At the r2SCAN+rVV10 level, Bi<sub>2</sub>Ga<sub>3</sub>Ba<sub>2</sub> in C2/m, no. 12 shows a shear modulus of 16.9 GPa, an elastic modulus (E) of 43.4 GPa, a Poisson's ratio of 0.29, a ρ<sub>calc</sub> of 6.88 g/cm3, a K of 33.8 GPa and a universal anisotropic index of 1.4.
At the r2SCAN+rVV10 level, Li(110) on TiN(110) (rock salt structure) shows an interface separation energy of 2.55 J/m2, a W<sub>adh</sub> (upper limit 2 × metal surface energy) of 1.10 J/m2, a contact angle (CA) of 0 degrees and an interfacial spacing d of 1.85 Å.
At the GGA-PBEsol level, a (001) slab of Cu<sub>2</sub>Au<sub>3</sub> (t<sub>film</sub> ≈ 13 Å, surface ∥ parent {111}_tet, Zn replacing the outermost Au) shows an E<sub>vac</sub> − E<sub>F</sub> of 4.67 eV.
According to r²SCAN, Al<sub>7</sub>Ga<sub>2</sub>Y<sub>3</sub> in Cmmm, no. 65 has a shear modulus of 55.2 GPa, an elastic modulus (E) of 135 GPa, a Poisson's ratio of 0.22, a ρ<sub>calc</sub> of 4.16 g/cm3, a K of 79.9 GPa and a universal anisotropic index of 0.25.
According to r²SCAN, CoEuOS in P6<sub>3</sub>mc, no. 186 has a europium 5d occupation number per atom of 1.2, an E<sub>F</sub>-referenced center of mass of the occupied Eu 5d partial DOS of -4.45 eV, a europium 4f occupation number per atom of 6.7, an E<sub>F</sub>-referenced center of mass of the occupied Eu 4f partial DOS of -0.38 eV, a cobalt 3d occupation number per atom of 7.5 and an E<sub>F</sub>-referenced center of mass of the occupied Co 3d partial DOS of -2.94 eV.
According to r²SCAN, Zn<sub>3</sub>MgSc<sub>5</sub> in P6<sub>3</sub>/mcm, no. 193 has a zz component of the Mg electric-field-gradient tensor in its principal axis system of -0.61 ×10²¹ V/m², a Mg quadrupolar asymmetry parameter η<sub>Q</sub> of 0.00, a modulus of the magnesium nuclear quadrupole coupling e²Qq/h of 2.95 MHz, a highest pure quadrupole resonance frequency of magnesium of 0.885 MHz, a zz component of the Zn electric-field-gradient tensor in its principal axis system of -2.56 ×10²¹ V/m² and a Zn quadrupolar asymmetry parameter η<sub>Q</sub> of 1.
At the r2SCAN+rVV10 level, Ca2KRbSb2 in P4mm shows a splitting of the top two valence bands of 0.04 eV.
At the r2SCAN+rVV10 level, CaGeSe<sub>2</sub> in Pm, no. 6 shows a C<sub>46</sub> of 2.4 GPa.
According to r2SCAN+rVV10, antifluorite Na2Se in Fm-3m has a first-neighbor distance r(Na–Se) of 2.92 Å.
According to r²SCAN, SrH<sub>2</sub>PbO<sub>2</sub>Br<sub>2</sub>(010) surface in Cm, no. 8 (10.1 Å thick film) has a surface electron affinity χ of 2.06 eV.
According to GGA-PBEsol, AgCNS in R3m, no. 160 has a minimum optical phonon frequency ω<sub>min</sub> at the Γ point (imaginary modes negative) of 67.89 cm-1.
At the HSE06 with spin–orbit coupling level, holes in GaNbF6 in R-3 shows a (PF/τ)_max (300 K) of 17 ×10¹⁰ W/(m K² s), a (PF/τ)_max (600 K) of 30 ×10¹⁰ W/(m K² s) and a (PF/τ)_max (900 K) of 31 ×10¹⁰ W/(m K² s).